Computed values

* tetragonal MgCd₄S₅ (space group #119): HSE06 calculated lowest direct band-gap energy E_dir 2.476 eV
* pyrochlore bismuth tin oxide (space group #227), +2% uniaxial strain along [110], other dimensions held: PBEsol calculated lowest direct band-gap energy E_dir 2.831 eV
* cubic Zn₄SSe₃ (space group #215): DD-r²SCANH calculated lowest direct band-gap energy E_dir 2.870 eV
* HgZnSe2 (space group P-4m2), at 3 GPa: N12-SX calculated lowest direct band-gap energy E_dir 0.988 eV
* ScRbO2 (space group R-3m): HSE06 calculated lowest direct band-gap energy E_dir 2.388 eV
* monoclinic potassium metaaluminate (space group #5): DSH calculated lowest direct band-gap energy E_dir 8.061 eV
* orthorhombic Ga₃NP₂ (space group #44), +1.6% biaxial strain in the (001) plane: HSE06 calculated lowest direct band-gap energy E_dir 1.225 eV
* rock-salt SrO (space group Fm-3m): optB88-vdW calculated lowest direct band-gap energy E_dir 3.418 eV [measured: smallest direct gap 5.79 eV (NaCl type, single crystal, 2 K, direct gap at X point)]